First-principles data

| compound | space group | functional | computed band gap [eV] |
|---|---|---|---|
| As2SO2 | C2 | r2SCAN+D3(BJ) | 2.76 |